Compound  Functional  Remark  ion-clamped dielectric constant  Static dielectric constant ε0
melt-quenched amorphous Hf20.1Y8.4Al7.1La6.3O29.1N29.1  r2SCAN+rVV10  a learned potential made the glass  5.29  20.9
melt-quenched amorphous Hf32.4Lu7.1O30.2N30.2  r2SCAN+rVV10  a learned potential made the glass  5.95  27.9
amorphous Hf82Mg10La8 oxide  r2SCAN+rVV10  a learned potential made the glass  4.31  20.9
melt-quenched amorphous aluminum titanium zirconium lanthanum oxide (Al0.29Ti0.27Zr0.25La0.19O1.76)  r2SCAN+rVV10  a learned potential made the glass  4.26  21.2
melt-quenched amorphous tantalum titanium bismuth oxide (Ta0.54Ti0.36Bi0.1O2.22)  r2SCAN+rVV10  a learned potential made the glass  4.96  28.3
amorphous Sb18Ge17Te65  r2SCAN+rVV10  a learned potential made the glass  19.2  46.0
melt-quenched amorphous Ti-Ta-O (cation ratio Ti:Ta = 89:11)  r2SCAN+rVV10  a learned potential made the glass  5.53  30.9
melt-quenched amorphous Si25.2Zr6.4Al3.4Mg2.6O44.9N17.4  r2SCAN+rVV10  a learned potential made the glass  3.26  8.51
amorphous Al55Si40B5 oxide  r2SCAN+rVV10  a learned potential made the glass  2.48  5.87
melt-quenched amorphous silicon strontium oxide (Si0.61Sr0.39O1.61)  r2SCAN+rVV10  a learned potential made the glass  2.59  7.97
melt-quenched amorphous Si21.7Al17.7O41.8N18.8  r2SCAN+rVV10  a learned potential made the glass  3.09  7.64
melt-quenched amorphous titanium hafnium tungsten tantalum oxide (Ti0.45Hf0.31W0.15Ta0.09O2.195)  r2SCAN+rVV10  a learned potential made the glass  4.80  24.7
melt-quenched amorphous calcium aluminum silicon oxide (Ca0.4Al0.37Si0.23O1.415)  r2SCAN+rVV10  a learned potential made the glass  2.79  10.2
melt-quenched amorphous (Si0.79Ti0.21)O2  r2SCAN+rVV10  a learned potential made the glass; the cells have voids  2.51  4.91
melt-quenched amorphous IGTO (In:Ga:Sn = 78:17:5)  r2SCAN+rVV10  a learned potential made the glass  4.38  16.0
melt-quenched amorphous gallium silicon tungsten zinc oxide (Ga0.32Si0.28W0.2Zn0.2O1.84)  r2SCAN+rVV10  a learned potential made the glass  3.12  9.31
amorphous Si51Ba31Ge11B7 oxide  r2SCAN+rVV10  a learned potential made the glass  2.63  7.91
melt-quenched amorphous Se-Ge-Te (40 at.% Ge and 8 at.% Te, balance Se)  r2SCAN+rVV10  a learned potential made the glass  8.72  15.3
melt-quenched amorphous HZO (Zr:Hf = 59:41)  r2SCAN+rVV10  a learned potential made the glass  4.65  22.8
melt-quenched amorphous Se-Ge-S-P (21 at.% Ge, 8 at.% S and 6 at.% P, balance Se)  r2SCAN+rVV10  a learned potential made the glass  6.28  8.20
melt-quenched amorphous boron aluminum barium oxide (B0.66Al0.24Ba0.1O1.45)  r2SCAN+rVV10  a learned potential made the glass  2.42  6.18
melt-quenched amorphous In-Mg-O (cation ratio In:Mg = 90:10)  r2SCAN+rVV10  a learned potential made the glass  4.37  15.8
melt-quenched amorphous aluminum scandium silicon oxide (Al0.58Sc0.22Si0.2O1.6)  r2SCAN+rVV10  a learned potential made the glass  2.98  8.71
melt-quenched amorphous Si32.9Al4.9Zr2.8O20.2N39.2  r2SCAN+rVV10  a learned potential made the glass  3.75  9.05
melt-quenched amorphous Si39.3O24.9N35.8  r2SCAN+rVV10  a learned potential made the glass  3.33  6.80
amorphous Zr51Ti39Hf10 oxide  r2SCAN+rVV10  a learned potential made the glass  5.04  25.9
melt-quenched amorphous silicon aluminum boron barium oxide (Si0.52Al0.3B0.1Ba0.08O1.72)  r2SCAN+rVV10  a learned potential made the glass  2.38  6.24
amorphous Ge19Sb17Se64  r2SCAN+rVV10  a learned potential made the glass  7.36  12.0
melt-quenched amorphous zinc hafnium oxide (Zn0.75Hf0.25O1.25)  r2SCAN+rVV10  a learned potential made the glass  4.16  16.3
amorphous Zr63Al22Si8Hf7 oxide  r2SCAN+rVV10  a learned potential made the glass  4.12  19.0
melt-quenched amorphous Ge-Se-As (36 at.% Se and 18 at.% As, balance Ge)  r2SCAN+rVV10  a learned potential made the glass  12.9  22.6
melt-quenched amorphous silicon aluminum calcium oxide (Si0.54Al0.33Ca0.13O1.705)  r2SCAN+rVV10  a learned potential made the glass; the cells have voids  2.37  6.19